Within r²SCAN + spin-orbit coupling, holes in the valence band of Mo₂ScTlO₈ [P-3m1] is found to have a Seebeck coefficient at 600 K (doping 1e+18 per cm³) of 754 μV/K, a Seebeck coefficient at 600 K (doping 1e+19 per cm³) of 555 μV/K, a Seebeck coefficient at 600 K (doping 1e+20 per cm³) of 359 μV/K and a Seebeck coefficient at 600 K (doping 1e+21 per cm³) of 172 μV/K.
Within HSE06 + spin-orbit coupling, mobile electrons in bismuth disulfide (BiS₂) [C2/m] is found to have a Seebeck coefficient at 600 K (doping 1e+18 per cm³) of -602 μV/K, a Seebeck coefficient at 600 K (doping 1e+19 per cm³) of -404 μV/K, a Seebeck coefficient at 600 K (doping 1e+20 per cm³) of -211 μV/K and a Seebeck coefficient at 600 K (doping 1e+21 per cm³) of -55 μV/K.
Within r²SCAN + spin-orbit coupling, holes in the valence band of Li₄P₄O₈N₄H₄·4H₂O [P-1] (remark: The holes are so heavy that they may hop rather than move in bands, which the calculation assumes) is found to have a Seebeck coefficient at 600 K (doping 1e+18 per cm³) of 750 μV/K, a Seebeck coefficient at 600 K (doping 1e+19 per cm³) of 552 μV/K, a Seebeck coefficient at 600 K (doping 1e+20 per cm³) of 352 μV/K and a Seebeck coefficient at 600 K (doping 1e+21 per cm³) of 139 μV/K.
Within r²SCAN + spin-orbit coupling, holes in the valence band of AgTeO₃ [P2₁/m] is found to have a Seebeck coefficient at 600 K (doping 1e+18 per cm³) of 790 μV/K, a Seebeck coefficient at 600 K (doping 1e+19 per cm³) of 591 μV/K, a Seebeck coefficient at 600 K (doping 1e+20 per cm³) of 393 μV/K and a Seebeck coefficient at 600 K (doping 1e+21 per cm³) of 196 μV/K.
Mobile electrons in tellurium(IV) oxide (TeO₂) [Ima2] was studied in HSE06 + spin-orbit coupling, where its Seebeck coefficient at 600 K (doping 1e+18 per cm³) equals -650 μV/K, its Seebeck coefficient at 600 K (doping 1e+19 per cm³) equals -452 μV/K, its Seebeck coefficient at 600 K (doping 1e+20 per cm³) equals -256 μV/K and its Seebeck coefficient at 600 K (doping 1e+21 per cm³) equals -93 μV/K.
Mobile electrons in tantalum(III) nitride (TaN) [I4₁md] was studied in HSE06 + spin-orbit coupling, where its Seebeck coefficient at 600 K (doping 1e+18 per cm³) equals -624 μV/K, its Seebeck coefficient at 600 K (doping 1e+19 per cm³) equals -430 μV/K, its Seebeck coefficient at 600 K (doping 1e+20 per cm³) equals -242 μV/K and its Seebeck coefficient at 600 K (doping 1e+21 per cm³) equals -115 μV/K.
Within r²SCAN + spin-orbit coupling, holes in the valence band of barium iodate (Ba(IO₃)₂) [C2/c] is found to have a Seebeck coefficient at 600 K (doping 1e+18 per cm³) of 764 μV/K, a Seebeck coefficient at 600 K (doping 1e+19 per cm³) of 566 μV/K, a Seebeck coefficient at 600 K (doping 1e+20 per cm³) of 368 μV/K and a Seebeck coefficient at 600 K (doping 1e+21 per cm³) of 177 μV/K.
Within r²SCAN + spin-orbit coupling, holes in Ba2Cu2ZrS5 [C2/m] (remark: The undoped crystal's own electrons and holes change the coefficient by 10 μV/K or more up to 10¹⁹ per cm³ at 600 K and up to 10²⁰ at 900 K, and the second set's often at heavier doping and lower temperature too. Those values, of which some even have their sign reversed, hang on the gap, and on giving electrons and holes the same relaxation time. r2SCAN usually makes a gap too narrow. HSE06 gives these bands a gap of 0.95 eV) is found to have a Seebeck coefficient at 600 K (doping 1e+18 per cm³) of -14 μV/K, a Seebeck coefficient at 600 K (doping 1e+19 per cm³) of 299 μV/K, a Seebeck coefficient at 600 K (doping 1e+20 per cm³) of 232 μV/K and a Seebeck coefficient at 600 K (doping 1e+21 per cm³) of 110 μV/K.
Holes in the valence band of rhombohedral lanthanum gallium oxide was studied in HSE06 + spin-orbit coupling, where its Seebeck coefficient at 600 K (doping 1e+18 per cm³) equals 829 μV/K, its Seebeck coefficient at 600 K (doping 1e+19 per cm³) equals 631 μV/K, its Seebeck coefficient at 600 K (doping 1e+20 per cm³) equals 433 μV/K and its Seebeck coefficient at 600 K (doping 1e+21 per cm³) equals 238 μV/K.
Within r²SCAN + spin-orbit coupling, mobile electrons in Rh₈Ca₃B₆ [Fmmm] (remark: The undoped crystal's own electrons and holes change the coefficient by 10 μV/K or more up to 10²¹ per cm³ at 300 K, up to 10²¹ at 600 K and up to 10²¹ at 900 K, and the second set's often at heavier doping and lower temperature too. Those values, of which some even have their sign reversed, hang on the overlap, and on giving electrons and holes the same relaxation time. r2SCAN can close a real gap) is found to have a Seebeck coefficient at 600 K (doping 1e+18 per cm³) of -1 μV/K, a Seebeck coefficient at 600 K (doping 1e+19 per cm³) of -1 μV/K, a Seebeck coefficient at 600 K (doping 1e+20 per cm³) of -1 μV/K and a Seebeck coefficient at 600 K (doping 1e+21 per cm³) of 2 μV/K.
Holes in the valence band of HP2-silicon(IV) sulfide [P2₁/c] was studied in HSE06 + spin-orbit coupling, where its Seebeck coefficient at 600 K (doping 1e+18 per cm³) equals 756 μV/K, its Seebeck coefficient at 600 K (doping 1e+19 per cm³) equals 558 μV/K, its Seebeck coefficient at 600 K (doping 1e+20 per cm³) equals 360 μV/K and its Seebeck coefficient at 600 K (doping 1e+21 per cm³) equals 166 μV/K.
Mobile electrons in pekovite (SrSi₂B₂O₈) was studied in HSE06 + spin-orbit coupling, where its Seebeck coefficient at 600 K (doping 1e+18 per cm³) equals -499 μV/K, its Seebeck coefficient at 600 K (doping 1e+19 per cm³) equals -303 μV/K and its Seebeck coefficient at 600 K (doping 1e+20 per cm³) equals -128 μV/K.